Compound	Symmetry	Theory	ΔH_f [eV/atom]	experiment
tetragonal Pt9IrMn2	P4/mmm, no. 123	DFT-r2SCAN	-0.31	-
Cs3Pb2CuCl9	C2/m	r2SCAN+U+rVV10	-1.64	-
As5Se8	F-43m	r2SCAN+rVV10	-0.04	-
beta-magnesium molybdate	-	DFT-HSE06	-2.32	formation enthalpy -329.9 kcal/mol, or -2.384 eV/atom (298 K)